Al2SiTe (Pna21) / r2SCAN with the gap of HSE06, with independent particles / largest principal refractive index in the long-wavelength limit: 3.10 / WDD single-effective-oscillator energy Eo: 4.2 eV